Sr₄Se₃S (#166), V_Sr center, on the 6c site with fractional coordinates (0, 0, 0.13) by r2SCAN+rVV10 with HSE06 band edges -> unpaired electrons (charge -1) 1, unpaired electrons (charge -2) 0.00